First-principles data

| formula | space group | theory | result |
|---|---|---|---|
| TiTa2Mo6 | P-31m | DFT (r2SCAN) | dNN(Mo–Mo) 2.70 angstrom; minimum Ti–Mo interatomic distance 2.74 angstrom; minimum Ta–Mo interatomic distance 2.76 angstrom |
| Na2NpPuCl8 | P2/m, No. 10 | r2SCAN+rVV10 | minimum Pu–Cl interatomic distance 2.67 angstrom; minimum Np–Cl interatomic distance 2.70 angstrom; minimum Na–Cl interatomic distance 2.77 angstrom |
| Nb2Rh2InSb | I-42d, No. 122 | DFT (r2SCAN) | minimum Rh–Sb interatomic distance 2.64 angstrom; minimum Nb–Rh interatomic distance 2.66 angstrom; minimum Rh–In interatomic distance 2.70 angstrom |
| MgGa2Te3Se | P1, No. 1 | r2SCAN+rVV10 | minimum Ga–Se interatomic distance 2.44 angstrom; minimum Mg–Se interatomic distance 2.58 angstrom; minimum Ga–Te interatomic distance 2.62 angstrom |
| ZrNiSi | P21/m, No. 11 | DFT (r2SCAN) | minimum Ni–Si interatomic distance 2.35 angstrom; minimum Zr–Si interatomic distance 2.65 angstrom |
| Na3Li3V2F12 | R-3c | r2SCAN+U | minimum Li–F interatomic distance 1.84 angstrom; minimum V–F interatomic distance 1.94 angstrom; minimum Na–F interatomic distance 2.37 angstrom |
| Tl2TiS4 | Pbca, No. 61 | r2SCAN+rVV10 | dNN(S–S) 2.08 angstrom; minimum Ti–S interatomic distance 2.35 angstrom; minimum Tl–S interatomic distance 3.05 angstrom |
| (C8H12N2)(C2H2O4) | P-1, No. 2 | r2SCAN+rVV10 | minimum H–O interatomic distance 1.03 angstrom; minimum C–H interatomic distance 1.09 angstrom; minimum C–O interatomic distance 1.21 angstrom; minimum C–N interatomic distance 1.34 angstrom |
| MnTaTe4 | P2/m, No. 10 | r2SCAN+rVV10 | minimum Mn–Te interatomic distance 2.73 angstrom; minimum Ta–Te interatomic distance 2.78 angstrom |
| Rb2Y2PtO6 | C2/m | DFT (r2SCAN) | minimum Pt–O interatomic distance 2.08 angstrom; minimum Y–O interatomic distance 2.27 angstrom; minimum Rb–O interatomic distance 2.84 angstrom |
| Sc3RuZn2 | Cmmm, No. 65 | DFT (r2SCAN) | minimum Sc–Ru interatomic distance 2.73 angstrom; minimum Sc–Zn interatomic distance 2.86 angstrom |
| La2Sb5 | P21/m | r2SCAN+rVV10 | dNN(Sb–Sb) 2.83 angstrom; minimum La–Sb interatomic distance 3.26 angstrom |
| LaZn4 | Cmcm, No. 63 | DFT (r2SCAN) | dNN(Zn–Zn) 2.49 angstrom; minimum La–Zn interatomic distance 3.25 angstrom |
| Ta4W5Mo4 | C2/m | DFT (r2SCAN) | dNN(W–W) 2.71 angstrom; minimum Ta–Mo interatomic distance 2.72 angstrom; minimum W–Mo interatomic distance 2.75 angstrom |
| KV2(P2O7)2 | P-1, No. 2 | r2SCAN+U | minimum P–O interatomic distance 1.50 angstrom; minimum V–O interatomic distance 1.89 angstrom; minimum K–O interatomic distance 2.78 angstrom |
| LaMgAuGa | F-43m | DFT (r2SCAN) | minimum La–Au interatomic distance 3.09 angstrom; minimum La–Ga interatomic distance 3.09 angstrom; minimum Mg–Au interatomic distance 3.09 angstrom |
| Y7Sc | Fm-3m, No. 225 | DFT (r2SCAN) | minimum Y–Sc interatomic distance 3.59 angstrom; dNN(Y–Y) 3.59 angstrom |
| La2Pd2O5 | P42/m | DFT (r2SCAN) | minimum Pd–O interatomic distance 2.03 angstrom; minimum La–O interatomic distance 2.37 angstrom |
| C28H16Cu2F8N2O10 | P-1, No. 2 | r2SCAN+rVV10 | minimum H–O interatomic distance 0.99 angstrom; minimum H–C interatomic distance 1.08 angstrom; minimum C–O interatomic distance 1.24 angstrom; minimum C–F interatomic distance 1.33 angstrom; minimum N–C interatomic distance 1.34 angstrom; dNN(C–C) 1.38 angstrom |
| U2Co3Al | P63/mmc | DFT (r2SCAN) | minimum Co–Al interatomic distance 2.43 angstrom; dNN(U–U) 2.64 angstrom |
| Ca3OsN3 | P63/m, No. 176 | DFT (r2SCAN) | minimum Os–N interatomic distance 1.86 angstrom; minimum Ca–N interatomic distance 2.47 angstrom |
| KHC4O4F2 | Pbcm, No. 57 | r2SCAN+rVV10 | minimum H–O interatomic distance 1.19 angstrom; minimum C–O interatomic distance 1.23 angstrom; minimum C–F interatomic distance 1.34 angstrom; minimum K–O interatomic distance 2.79 angstrom |
| Sr3RuO6 | P21/c, No. 14 | DFT (r2SCAN) | minimum Ru–O interatomic distance 1.91 angstrom; minimum Sr–O interatomic distance 2.40 angstrom |
| MnAu2I4 | I-42m, No. 121 | r2SCAN+U+rVV10 | minimum Mn–I interatomic distance 2.73 angstrom; minimum Au–I interatomic distance 2.78 angstrom |